Computed values

BaIn2Al2 (I4/mmm), pair: Al In / a learned potential / minimum ΔE_swap for one atom pair (MLIP energies and geometries, no DFT relaxation) 0.02 eV / E(lowest other ordering) − E(crystal) from an ML potential (ML-relaxed cells without DFT relaxation, smallest cells only unless clearly negative in another) 13 meV atom⁻¹
CaCo₂Si₂ (I4/mmm, #139), pair: Co Si / a learned potential / minimum ΔE_swap for one atom pair (MLIP energies and geometries, no DFT relaxation) 2.86 eV / E(lowest other ordering) − E(crystal) from an ML potential (ML-relaxed cells without DFT relaxation, smallest cells only unless clearly negative in another) 246 meV atom⁻¹